{"formula": "Sb4S2Te3Se", "sg": "Pm", "xc": "TPSSh", "remark": "doubtful: it includes the strain energy of another functional's geometry", "excess enthalpy over a mechanical mixture of R-3m Sb2STe2 and R-3m Sb2SSe2 [meV atom⁻¹]": -0.042}